Calculated properties

PET-OMat-S (machine-learned potential) gives Co2Ge (cobalt germanide) (Pnma) a cell volume (Z = 4) of 139.0 Å³.

DFT-PBEsol predicts that intermetallic Ti3RhZn2 (P4mm) has a cell volume V of 89.37 Å³ and a number of atoms in the cell of 6.